Computed values

Compound	Space group	Theory	Result
Cs1 Hg1 Rb1 Te1	P4_222	DFT-PBEsol	volume of the unit cell (16 atoms) 645.8 Å³
Cu4 Nd1 Te4	R-3m	r2SCAN+rVV10	conventional cell volume (hexagonal axes) 676.6 Å³; number of atoms in the cell 27
Mg4 Se3 Te1	R3m	DFT-r2SCAN	conventional cell volume (hexagonal axes) 673.2 Å³; number of atoms in the cell 24; volume per atom 28.05 Å³
Ca1 O6 Pb2 Pt1	Cmmm	PET-OMat-S (machine-learned potential)	unit cell volume 296.1 Å³; number of atoms in the cell 20; volume per atom 14.80 Å³
Cd2 Pb2 S3 Te1	Amm2	PET-MAD-S 1.6 (machine-learned potential)	volume of the unit cell (16 atoms) 489.7 Å³
Cu1 Ga1 Mg1	Cmcm	DFT-r2SCAN	unit cell volume 365.3 Å³; number of formula units Z 8; volume per atom 15.22 Å³
AlB2-type yttrium disilicide	-	rVV10	conventional cell volume (Z = 1) 58.44 Å³
rock-salt InSe	Fm-3m	PET-OMAD-S (machine-learned potential)	unit-cell volume (Z = 4) 196.1 Å³
Mo1 Pt1 Ti2	P4/mmm	AM05	volume of the conventional unit cell (4 atoms) 60.73 Å³; volume per atom 15.18 Å³
sulvanite-type Cu3TaSe4	P-43m	DFT-HSE06	cell volume (8 atoms) 190.2 Å³; volume per atom 23.77 Å³
In4AlAs2Sb3	Cm	DFT (LDA)	conventional cell volume 599.5 Å³; number of formula units Z 2; volume per atom 29.97 Å³
α-K2Hg3Sn2S8	-	r2SCANh	unit cell volume (Z = 4) 1693 Å³
Cu2 Mg10 Te24 Zn13	Pm	DFT-r2SCAN	volume of the conventional unit cell 1475 Å³; number of atoms in the cell 49
NbGeAs	I4mm	DFT (LDA)	cell volume (Z = 2) 95.72 Å³
C4 Cr1 Si1 Ti2	P3m1	PET-OMat-S (machine-learned potential)	unit-cell volume (8 atoms) 95.41 Å³; volume per atom 11.93 Å³
Fe1 Ni2 Pt1	P4_2/mmc	DFT-r2SCAN	cell volume (8 atoms) 97.92 Å³; volume per atom 12.24 Å³
TiHf3Se8	P2/m	rev-vdW-DF2	unit cell volume 288.2 Å³; number of formula units Z 1; volume per atom 24.01 Å³
Ge4 Ni3 Pt1 Si4	I4/mmm	DFT-PBEsol	unit cell volume (Z = 4) 713.1 Å³
thallium lead iodide (TlPbI3)	Cmcm	DFT-HSE06	unit cell volume 860.2 Å³; number of atoms in the cell 20
Cu7 W6	R-3m	EAM (force field)	unit-cell volume (hexagonal axes) 538.7 Å³; number of atoms in the cell 39
As1 B4 N1 P2	Cm	PET-MAD-S 1.6 (machine-learned potential)	unit-cell volume (16 atoms) 177.3 Å³
platinum diantimonide (PtSb2)	Fm-3m	DFT-HSE06	volume of the unit cell 284.2 Å³; number of formula units Z 4
Ag1 Ca1 Cd1 La1	P4mm	r2SCAN+SOC	cell volume V (4 atoms) 110.9 Å³; volume per atom 27.71 Å³
Co3CuAl4	P2/m	DFT-r2SCAN	unit-cell volume 94.78 Å³; number of formula units Z 1